Crystal	Symmetry	Functional	Result
eta2-AlCu	-	PET-MAD-S 1.6 (machine-learned potential)	unit cell volume 273.7 Å³; number of atoms in the cell 20
sodium aluminum fluoride (NaAl₂F₇)	Imma, no. 74	r²SCAN	unit cell volume (Z = 4) 480.4 Å³
InGaB₂N₄	I4̄2m, no. 121	GGA-PBEsol	unit cell volume 146.1 Å³; number of formula units Z 2
Pt2Si3	P63/mmc	MS1	unit cell volume (10 atoms) 157.6 Å³; volume per atom 15.76 Å³
PdNiGeSi	Pmn21	CHGNet 0.3.0 (machine-learned potential)	unit cell volume 115.1 Å³; number of atoms in the cell 8
hafnium thallium carbide (Hf₃Tl₂C₂)	P3̄m1, no. 164	r²SCAN	unit cell volume (7 atoms) 124.0 Å³
LiBeBO₃	P1, no. 1	r2SCANh	unit cell volume (Z = 1) 46.80 Å³
Ti₃C₂Ge MAX phase	-	GGA-PBEsol	unit cell volume 144.1 Å³; number of formula units Z 2
chalcopyrite-type ZnGeP₂	-	PBE0	unit cell volume (Z = 4) 321.1 Å³
monoclinic CoGe	-	DFT-LDA	unit cell volume 199.7 Å³; number of atoms in the cell 16
CaCuZnMnSe4	Pm	r²SCAN	unit cell volume 747.5 Å³; number of formula units Z 4
SnSi5	P2/m	PET-OMAD-S (machine-learned potential)	unit cell volume (12 atoms) 264.1 Å³; volume per atom 22.01 Å³
intermetallic BaIn₂Ga₂	I4/mmm, no. 139	GGA-PBEsol	unit cell volume 251.4 Å³; number of atoms in the cell 10
aluminum indium gallium selenide (Al₂InGa₉Se₁₂)	P31m, no. 157	PBE+D3(BJ)	unit cell volume (24 atoms) 603.6 Å³
magnesium hafnium oxide (MgHfO₃)	P4mm, no. 99	r²SCAN	unit cell volume 67.63 Å³; number of atoms in the cell 5
Sb(SeO3)F3	P-1	vdW-DF-cx	unit cell volume (Z = 2) 251.0 Å³